First-principles data

With PBEsol+DMFT, we obtain for Ru$_{3}$Co$_{3}$Ge$_{2}$Si [P$\bar{6}$2m] a γ of 97.38 mJ/(mol K²).

With PBEsol+DMFT, we obtain for a slab cut parallel to the (001) plane of In$_{2}$PdCa (thickness ≈ 8 Å) a γ of 5.888 mJ/(mol K²).

Calculations on Hf3TiIr6 [Amm2] with PBEsol+DMFT yield a γ of 17.47 mJ/(mol K²).

Calculations on CoNb [Pnma] with PBEsol+DMFT yield a γ of 3.662 mJ/(mol K²).

Calculations on NbWCo10Pt2Al2 [Imm2] with PBEsol+DMFT yield a γ of 96.13 mJ/(mol K²).

Calculations on WVO$_{5}$ [Amm2] with PBEsol+DMFT yield a γ of 48.433 mJ/(mol K²).

With PBEsol+DMFT, we obtain for WMoGe$_{2}$Si$_{2}$ [Cmmm] a γ of 1.272 mJ/(mol K²).

Calculations on SrRuFeP2 [I-4m2] with PBEsol+DMFT yield a γ of 6.715 mJ/(mol K²).

Calculations on Co3RuAl2 [P4mm] with PBEsol+DMFT yield a γ of 66.66 mJ/(mol K²).

With PBEsol+DMFT, we obtain for D022 Al$_{3}$V [I4/mmm] a γ of 3.192 mJ/(mol K²).

With PBEsol+DMFT, we obtain for VGe$_{2}$ [I4/mmm] a γ of 3.633 mJ/(mol K²).

With PBEsol+DMFT, we obtain for Ta2VFeCo2 [C2/m] a γ of 19.512 mJ/(mol K²).

Calculations on SrNbO3 [I4/mcm] with PBEsol+DMFT yield a γ of 4.455 mJ/(mol K²).

Calculations on NiAuO$_{2}$ [P6$_{3}$/mmc] with PBEsol+DMFT yield a γ of 30.616 mJ/(mol K²).

With PBEsol+DMFT, we obtain for NiIr$_{4}$ [I4/m] a γ of 17.995 mJ/(mol K²).

Calculations on InVHfC [P$\bar{3}$m1] with PBEsol+DMFT yield a γ of 7.828 mJ/(mol K²).